{"formula": "CdSnO₃", "sg": "R32, #155", "xc": "r2SCAN", "unit cell volume (hexagonal axes) [Å³]": 386.7, "number of formula units Z": 6}
{"formula": "In₂O₃", "sg": "P3̄, #147", "xc": "r2SCAN+rVV10", "unit cell volume [Å³]": 418.5, "number of formula units Z": 6, "volume per atom [Å³]": 13.95}